At the HSE06 hybrid DFT level, Zn₂GeTe₄ (#121) shows a unit-cell volume of 438.8 Å³ and a number of atoms in the cell of 14. According to r2SCAN+rVV10, Ca₃Fe₂O₅Br₂ (#107) has a unit-cell volume of 395.0 Å³ and a number of atoms in the cell of 24. According to rigid-ion Morse (force field), ordered Ge₀.₅Sn₀.₂₅Si₀.₂₅O₂ (#6) has a unit-cell volume of 116.7 Å³ and a number of atoms in the cell of 12. At the r2SCAN+D4+SOC level, ordered MgS₀.₅Se₀.₂₅Te₀.₂₅ (#8) shows a unit-cell volume (16 atoms) of 412.8 Å³. At the r2SCAN meta-GGA level, KSb₄F₁₃ (#82) shows a unit-cell volume of 581.0 Å³ and a number of formula units Z of 2. According to PET-MAD-S 1.6 (machine-learned potential), CsTcI₆ (#166) has a unit-cell volume (hexagonal axes) of 1033 Å³ and a number of atoms in the cell of 24. According to PBE+D3, Ga₄AlNAs₄ (#119) has a unit-cell volume (Z = 2) of 416.9 Å³. According to CHGNet 0.3.0+D3(BJ) (machine-learned potential), C14H4S12 (P-1) (remark: doubtful: it relaxed to a cell whose proportions differ from the given one's by over 8%) has a unit-cell volume (Z = 1) of 473.6 Å³. At the rev-vdW-DF2 level, Y₃Ga₈C₆ (#191) shows a unit-cell volume (17 atoms) of 287.0 Å³ and a volume per atom of 16.88 Å³. According to HSE06 hybrid DFT, Ta2Nb2Au (C2/m) has a unit-cell volume (10 atoms) of 178.5 Å³. According to r2SCAN meta-GGA, NaSr₄SnSe₂S₂ (#13) has a unit-cell volume of 2356 Å³, a number of formula units Z of 8 and a volume per atom of 29.45 Å³. According to N12, TiVSi (P4/nmm) has a unit-cell volume (Z = 2) of 84.56 Å³.